Computed values

BaAg2O2 (I41/amd)
functional: r2SCAN
STH level depth: 0.55 eV
E_ST(h⁺): 0.098 eV